We ran r2SCAN on Au4Cu5Sc [C2/m, monoclinic] and found that its calculated E_g is 0.00 eV. When UFeGa5 [P4/mmm] is calculated with r2SCAN, the K_0 is 94 GPa. When Zn5Ag6 [C2/m, monoclinic] is calculated with r2SCAN, the real relative permittivity (n² − k²) at 633 nm is -20 and the imaginary permittivity ε″ at 633 nm is 18. When CdYCsSe3 [Cmcm, orthorhombic] is calculated with r2SCAN+rVV10 and r2SCAN, the Fröhlich α (holes) is 2.38, the hole polaron binding energy is 52 meV, the hole effective mass including the polaron correction is 1.2 m0 and the mean LO phonon frequency ω_LO is 22 meV. We ran r2SCAN on ScSrSi4N7 [P6_3mc, hexagonal] and found that its largest longitudinal component of the piezoelectric stress tensor in any direction is 0.17 C m⁻², its highest longitudinal piezoelectric charge constant d is 0.6 pC/N, its largest shear component of the piezoelectric strain tensor is 0.8 pC/N, its hydrostatic piezoelectric strain coefficient (magnitude) is 0.1 pC/N, its largest longitudinal open-circuit electric field per unit uniaxial stress is 5.0 mV m/N and its square of the maximum thickness-mode electromechanical coupling factor is 0.1 %. We ran r2SCAN on PtSrTeO6 [P312, trigonal] and found that its root mean square atomic displacement (Sr, ∥ c, 298 K) is 0.075 angstrom, its rms thermal displacement of Sr atoms normal to the c axis at 298 K is 0.088 angstrom, its root mean square atomic displacement (Pt, ∥ c, 298 K) is 0.075 angstrom, its rms thermal displacement of Pt atoms normal to the c axis at 298 K is 0.056 angstrom, its root mean square atomic displacement (Te, ∥ c, 298 K) is 0.076 angstrom and its rms thermal displacement of Te atoms normal to the c axis at 298 K is 0.057 angstrom. We ran r2SCAN+rVV10 shifted to the HSE06 gap on BaGeSe3 [C2/m] and found that its static index of refraction (electronic only) is 2.51, its ε_∞ is 6.29, its n at 589 nm is 2.75, its long-wavelength birefringence is 0.192, its birefringence at 589 nm is 0.263 and its photon energy hν at the 1 per micron onset of direct absorption is 2.47 eV. When AlPt6Y2 [C2/m, monoclinic] (-0.75% biaxial strain parallel to (001)) is calculated with r2SCAN, the longest Y–X distance (X = first-shell neighbor) is 3.729 angstrom and the strain component in the direction normal to (001) is 0.737 %. When PtHfGe [Pnma, orthorhombic] is calculated with HSE06 + SOC, the intrinsic σ/τ at room temperature is 16 ×10¹⁸ per Ω m s, the intrinsic σ/τ at 600 K is 19 ×10¹⁸ per Ω m s and the intrinsic σ/τ at 900 K is 25 ×10¹⁸ per Ω m s. We ran r2SCAN+rVV10 on Y3Te2S [C2/m, monoclinic] and found that its L* value is 67, its CIELAB a* is 7, its CIE 1976 b* coordinate is 22 and its C* is 23. When Mn2Nb(105) surface [I4/mmm, tetragonal] is calculated with r2SCAN+rVV10, the vacuum work function is 4.19 eV. We ran r2SCAN on Sn2Ru2YLa [Cm, monoclinic] and found that its reflectance at 450 nm is 45 %, its reflectance at 550 nm is 48 %, its reflectance at 633 nm is 51 % and its reflectance at 650 nm is 52 %. When nickel monotelluride [R-3m, rhombohedral] (+1% uniaxial strain parallel to [1-100]) is calculated with rVV10, the frequency of the lowest Γ-point optical mode (negative values denote imaginary frequencies) is 73.09 cm⁻¹. When holes in SiAsTe3 [R-3] is calculated with HSE06 + SOC, the S (900 K, doping 1e+18 cm⁻³) is 448 μV/K, the S (900 K, doping 1e+19 cm⁻³) is 454 μV/K, the S (900 K, doping 1e+20 cm⁻³) is 260 μV/K and the S (900 K, doping 1e+21 cm⁻³) is 82 μV/K. We ran r2SCAN on Ni9CrGe2 [P4/mmm, tetragonal] and found that its occupation n_3d per Cr atom is 5.1, its DOS-weighted average of E − E_F over occupied Cr 3d states is -2.55 eV, its occupation n_3d per Ni atom is 8.9, its DOS-weighted average of E − E_F over occupied Ni 3d states is -2.07 eV, its occupation n_4s per Ge atom is 1.5 and its DOS-weighted average of E − E_F over occupied Ge 4s states is -9.92 eV. When a sheet of Sn2SSe3 [P-1] (1 layer) is calculated with HSE06+D3, the calculated direct band gap is 1.721 eV. We ran r2SCAN on Ga2MoO6 [P42/mnm] and found that its mean atoms-in-molecules (AIM) charge on Ga is 2.06 e, its mean atoms-in-molecules (AIM) charge on Mo is 2.94 e and its mean atoms-in-molecules (AIM) charge on O is -1.18 e. We ran r2SCAN on Ni2TaP [Pnma, orthorhombic] and found that its electronic density of states N(E_F) with SO coupling is 0.19 per eV per atom and its E_coh with spin-orbit coupling is 5.65 eV/atom. We ran PBEsol on SnCu2Au2Sb [I4mm, tetragonal] (-1% biaxial strain parallel to (001)) (remark: without LO-TO splitting) and found that its maximum zone-center phonon frequency (no LO-TO splitting) is 181 cm⁻¹. When C8H20N2NiO6 [P2_1/c, monoclinic] is calculated with r2SCAN+rVV10, the Ni NQCC (absolute value) is 28.8 MHz and the highest-frequency Ni NQR line is 14.9 MHz. We ran r2SCAN+U and HSE06 on MoGa2InO6 [C2/c, monoclinic] and found that its position of the strongest infrared absorption band is 517 cm⁻¹, its IR intensity of the most intense mode is 1247 km/mol, its total IR intensity is 6369 km/mol and its highest polar LO phonon frequency is 757 cm⁻¹. When KLiMn2Si4O12 [C2/m] is calculated with r2SCAN+U, the elastic constant C44 is 11.7 GPa, the elastic constant C55 is 4.0 GPa, the elastic constant C66 is 78.3 GPa, the elastic constant C15 is -0.5 GPa, the elastic constant C25 is -0.2 GPa and the elastic constant C35 is 0.1 GPa. When pyrochlore Mn2Tl2O7 is calculated with r2SCAN+U, the square root of the per-axis mean-square displacement (MSD) of Tl at 0 K is 0.033 angstrom, the square root of the per-axis mean-square displacement (MSD) of Mn at 0 K is 0.034 angstrom and the square root of the per-axis mean-square displacement (MSD) of O at 0 K is 0.055 angstrom. When a randomly substituted solid solution of GdGa0.875Ti0.125O3 [Pnma, orthorhombic] is calculated with HSE06, the calculated E_g is 2.47 eV.